Calculated properties

Crystal & Space group & Case & Theory & Result \\
\hline
Ca₂Sb₂S₅ & P2₁/c, #14 & - & r2SCAN+rVV10 and r2SCAN & electron Frohlich coupling 1.51; electron polaron binding 47 meV; electron polaron mass 0.58 m_e \\
MgCdSi2P4 & I-4 & P vacancy & DD-RSH-CAM & transition level above valence band (0/-1) 1.45 eV; transition level below conduction band (0/-1) 0.76 eV \\